Within PET-OMat-S (machine-learned potential), Ti3PtSi4 (Pm) is found to have a unit cell volume of 119.8 Å³ and a number of formula units Z of 1. Within r²SCAN, ScIn2GaN4 (Pmn21) is found to have a unit cell volume of 226.1 Å³ and a number of formula units Z of 2.